Compound; Symmetry; Method; Remark; Net moment per formula unit [μB]
rock-salt MnO; Fm3̄m, cubic; DFT (PBEsol); not the ground state; 4.52
ZnCdMgO₃; P6₁, hexagonal; r2SCAN meta-GGA; -; 0.00
Au₄VHf; P4/mmm, tetragonal; r2SCAN meta-GGA; -; 0.00
B2 NiGa; Pm-3m; r2SCAN meta-GGA; -; 0.00